formula	symmetry	case	method	result
KV3Sb5	P6/mmm	bismuth atom occupying an antimony lattice site (Bi_Sb) (6-fold site), 1/15 substitution	OFR2	density of states within about 0.4 eV of the Fermi level 0.598 states/eV per atom
BaAgAs	P63/mmc	carbon atom occupying an arsenic lattice site (CAs), under the most favorable growth conditions for the defect	r2SCAN+rVV10 with HSE06 band edges	formation energy with Fermi level at valence band top (charge 0) 3.63 eV; formation energy with Fermi level at valence band top (charge -1) 3.64 eV